Calculated properties

DFT (r2SCAN) run on ZrAu2Zn [Pmmn, no. 59] finished: resistivity times mean free path along worst axis = 14.1 ×10⁻¹⁶ Ω m²
DFT (r2SCAN) run on ZrTiCSe [P-3m1] finished: resistivity times mean free path along worst axis = 61.6 ×10⁻¹⁶ Ω m²
DFT (r2SCAN) run on La5Zn2Ga [I4/mcm, no. 140] finished: resistivity times mean free path along worst axis = 51.9 ×10⁻¹⁶ Ω m², spin polarisation of current = -6 %
r²SCAN+rVV10 run on MnTaTe4 [C2/m, no. 12] finished: resistivity times mean free path along worst axis = 59.2 ×10⁻¹⁶ Ω m², spin polarisation of current = 60 %
DFT (r2SCAN) run on HfTiSi [P-62m, no. 189] finished: resistivity times mean free path along worst axis = 54.4 ×10⁻¹⁶ Ω m²
DFT (r2SCAN) run on Ta4ZnGa [P4/mcc, no. 124] finished: resistivity times mean free path along worst axis = 22.1 ×10⁻¹⁶ Ω m²
DFT (r2SCAN) run on CaY2Au4In [R-3m, no. 166] finished: resistivity times mean free path along worst axis = 19.7 ×10⁻¹⁶ Ω m²
DFT (r2SCAN) run on LaY2InN [P4/mmm, no. 123] finished: resistivity times mean free path along worst axis = 25.4 ×10⁻¹⁶ Ω m²
DFT (r2SCAN) run on ordered CuTe0.5Se0.5 [R3m, no. 160] finished: resistivity times mean free path along worst axis = 11.7 ×10⁻¹⁶ Ω m²
DFT (r2SCAN) run on Pd12Pt3Au [P4/mmm, no. 123] finished: resistivity times mean free path along worst axis = 10.0 ×10⁻¹⁶ Ω m², spin polarisation of current = 10 %
DFT (r2SCAN) run on CeAu3Al7 [R-3c, no. 167] finished: resistivity times mean free path along worst axis = 67.7 ×10⁻¹⁶ Ω m²
DFT (r2SCAN) run on Mg3RhGa4 [C2/m, no. 12] finished: resistivity times mean free path along worst axis = 23.9 ×10⁻¹⁶ Ω m²
DFT (r2SCAN) run on TiNbCuAu [P4mm, no. 99] finished: resistivity times mean free path along worst axis = 49.4 ×10⁻¹⁶ Ω m²
DFT (r2SCAN) run on Y2W2Si2C [C2/m, no. 12] finished: resistivity times mean free path along worst axis = 40.0 ×10⁻¹⁶ Ω m²
DFT (r2SCAN) run on WRh2Cu [Pmmn] finished: resistivity times mean free path along worst axis = 24.6 ×10⁻¹⁶ Ω m²
DFT (r2SCAN) run on Ti10Ga6N [P-31m, no. 162] finished: resistivity times mean free path along worst axis = 26.3 ×10⁻¹⁶ Ω m², spin polarisation of current = -1 %
r²SCAN+rVV10 run on RhGeS3 [P21/m, no. 11] finished: resistivity times mean free path along worst axis = 57.4 ×10⁻¹⁶ Ω m²
DFT (r2SCAN) run on Sr2Ni3ZnGe4 [P-4m2] finished: resistivity times mean free path along worst axis = 22.8 ×10⁻¹⁶ Ω m²
DFT (r2SCAN) run on U2Fe12P7 [P-6, no. 174] finished: resistivity times mean free path along worst axis = 188 ×10⁻¹⁶ Ω m², spin polarisation of current = 28 %
DFT (r2SCAN) run on MnRuAs [Pnma, no. 62] finished: resistivity times mean free path along worst axis = 477 ×10⁻¹⁶ Ω m²
DFT (r2SCAN) run on Sc6As2P3Te [C2/m] finished: resistivity times mean free path along worst axis = 42.4 ×10⁻¹⁶ Ω m²
DFT (r2SCAN) run on V2MoMnB4 [Pmm2, no. 25] finished: resistivity times mean free path along worst axis = 43.1 ×10⁻¹⁶ Ω m²
DFT (r2SCAN) run on Ba2PdAu3Ge4 [P-4m2, no. 115] finished: resistivity times mean free path along worst axis = 41.1 ×10⁻¹⁶ Ω m²
DFT (r2SCAN) run on VCu5Al2 [P4/mmm] finished: resistivity times mean free path along worst axis = 33.5 ×10⁻¹⁶ Ω m²